Simulation summary

When Y2Pt4SnSi3 [P-4m2] is calculated with DFT-r2SCAN, the CIELAB lightness is 75, the a* (CIELAB colour) is -1, the CIE 1976 b* coordinate is 11 and the C* (CIELAB color) is 11.
When titanium(III) sulfide [P2₁/m] is calculated with DFT-r2SCAN, the CIELAB lightness is 62, the a* (CIELAB colour) is -2, the CIE 1976 b* coordinate is 2 and the C* (CIELAB color) is 2.
When AuIrSr₆ [C2/m] is calculated with r²SCAN+rVV10, the CIELAB lightness is 79, the a* (CIELAB colour) is 0.00, the CIE 1976 b* coordinate is 9 and the C* (CIELAB color) is 9.
We ran DFT-r2SCAN on Pd₆SrAs₄ [P-6m2] and found that its CIELAB lightness is 75, its a* (CIELAB colour) is 5, its CIE 1976 b* coordinate is 8 and its C* (CIELAB color) is 9.
When In₂ScSr [P4/mmm] is calculated with DFT-r2SCAN, the CIELAB lightness is 81, the a* (CIELAB colour) is -1, the CIE 1976 b* coordinate is 5 and the C* (CIELAB color) is 5.
We ran DFT-r2SCAN on MgPd2Sb [P63/mmc] and found that its CIELAB lightness is 75, its a* (CIELAB colour) is 0.00, its CIE 1976 b* coordinate is 7 and its C* (CIELAB color) is 7.
When Cu₂LaAsN [Cmcm] is calculated with DFT-r2SCAN, the CIELAB lightness is 68, the a* (CIELAB colour) is -4, the CIE 1976 b* coordinate is 3 and the C* (CIELAB color) is 5.
We ran DFT-r2SCAN on SrCa2Ga2 [P4/mbm] and found that its CIELAB lightness is 88, its a* (CIELAB colour) is -6, its CIE 1976 b* coordinate is 7 and its C* (CIELAB color) is 9.
When IrMo₂V₅ [I4/mmm] is calculated with DFT-r2SCAN, the CIELAB lightness is 81, the a* (CIELAB colour) is 3, the CIE 1976 b* coordinate is 3 and the C* (CIELAB color) is 4.
When SnAg₃Y₂S₆ [C2/m] is calculated with DFT-r2SCAN, the CIELAB lightness is 59, the a* (CIELAB colour) is -3, the CIE 1976 b* coordinate is 0.00 and the C* (CIELAB color) is 3.
We ran r²SCAN+rVV10 on Bi₂RuLa₄ [I4/mmm] and found that its CIELAB lightness is 72, its a* (CIELAB colour) is -2, its CIE 1976 b* coordinate is -3 and its C* (CIELAB color) is 4.
We ran r²SCAN+rVV10 on AuBaAs₂ [Cmcm] and found that its CIELAB lightness is 67, its a* (CIELAB colour) is 1, its CIE 1976 b* coordinate is 1 and its C* (CIELAB color) is 2.
When Sc₃BiTe₂ [I4/mmm] is calculated with r²SCAN+rVV10, the CIELAB lightness is 62, the a* (CIELAB colour) is 2, the CIE 1976 b* coordinate is -3 and the C* (CIELAB color) is 4.
When NaBaRh4P4 [Cmmm] is calculated with DFT-r2SCAN, the CIELAB lightness is 68, the a* (CIELAB colour) is -1, the CIE 1976 b* coordinate is -2 and the C* (CIELAB color) is 3.
When AlAu₂Y [P6₃/mmc] is calculated with DFT-r2SCAN, the CIELAB lightness is 73, the a* (CIELAB colour) is -1, the CIE 1976 b* coordinate is 2 and the C* (CIELAB color) is 2.
When Ir₃TaZr₂ [Immm] is calculated with DFT-r2SCAN, the CIELAB lightness is 76, the a* (CIELAB colour) is 1, the CIE 1976 b* coordinate is -2 and the C* (CIELAB color) is 2.
When SrPd2Al8 [C2/m] is calculated with DFT-r2SCAN, the CIELAB lightness is 80, the a* (CIELAB colour) is 2, the CIE 1976 b* coordinate is -1 and the C* (CIELAB color) is 2.
We ran DFT-r2SCAN on RuFeTaSc [F-43m] and found that its CIELAB lightness is 78, its a* (CIELAB colour) is -2, its CIE 1976 b* coordinate is -1 and its C* (CIELAB color) is 2.
We ran DFT-r2SCAN on PbEu [P4/mmm] and found that its CIELAB lightness is 78, its a* (CIELAB colour) is 0.00, its CIE 1976 b* coordinate is 7 and its C* (CIELAB color) is 7.
When Ni₉NbAs₂ [P4/mmm] is calculated with DFT-r2SCAN, the CIELAB lightness is 81, the a* (CIELAB colour) is 1, the CIE 1976 b* coordinate is 2 and the C* (CIELAB color) is 2.
We ran DFT-r2SCAN on Ni2Cu3In [P6/mmm] and found that its CIELAB lightness is 77, its a* (CIELAB colour) is 0.00, its CIE 1976 b* coordinate is -3 and its C* (CIELAB color) is 3.
When SnZnLi₂ [Fm-3m] is calculated with DFT-r2SCAN, the CIELAB lightness is 91, the a* (CIELAB colour) is -2, the CIE 1976 b* coordinate is 0.00 and the C* (CIELAB color) is 2.
When AlPd₅Nb [P4/mmm] is calculated with DFT-r2SCAN, the CIELAB lightness is 84, the a* (CIELAB colour) is -5, the CIE 1976 b* coordinate is 1 and the C* (CIELAB color) is 5.
We ran DFT-r2SCAN on SnZn₂Ba₂Si [P-6m2] and found that its CIELAB lightness is 68, its a* (CIELAB colour) is 8, its CIE 1976 b* coordinate is 1 and its C* (CIELAB color) is 8.
When ZnAu₄Y₂ [C2/m] is calculated with DFT-r2SCAN, the CIELAB lightness is 78, the a* (CIELAB colour) is -1, the CIE 1976 b* coordinate is 7 and the C* (CIELAB color) is 7.
When MgLaGeH [P4/nmm] is calculated with DFT-r2SCAN, the CIELAB lightness is 77, the a* (CIELAB colour) is 2, the CIE 1976 b* coordinate is -3 and the C* (CIELAB color) is 4.
We ran DFT-r2SCAN on AlCoZr [P-62m] and found that its CIELAB lightness is 81, its a* (CIELAB colour) is 0.00, its CIE 1976 b* coordinate is 4 and its C* (CIELAB color) is 4.
We ran r²SCAN+rVV10 on C₁₈H₁₂AuS₁₂ [P-1] and found that its CIELAB lightness is 47, its a* (CIELAB colour) is -2, its CIE 1976 b* coordinate is -10 and its C* (CIELAB color) is 10.
We ran DFT-r2SCAN on IrNi₃Ge₂ [Pmc2₁] and found that its CIELAB lightness is 77, its a* (CIELAB colour) is 0.00, its CIE 1976 b* coordinate is 3 and its C* (CIELAB color) is 3.
When Ru₂SmSi₂ [I4/mmm] is calculated with DFT-r2SCAN, the CIELAB lightness is 74, the a* (CIELAB colour) is -4, the CIE 1976 b* coordinate is 10 and the C* (CIELAB color) is 10.
When Ba2AlSb2 [Ibam] is calculated with r²SCAN+rVV10, the CIELAB lightness is 63, the a* (CIELAB colour) is 0.00, the CIE 1976 b* coordinate is -6 and the C* (CIELAB color) is 6.
We ran DFT-r2SCAN on Al₆Ta₁₀B [P-31m] and found that its CIELAB lightness is 79, its a* (CIELAB colour) is 2, its CIE 1976 b* coordinate is 3 and its C* (CIELAB color) is 3.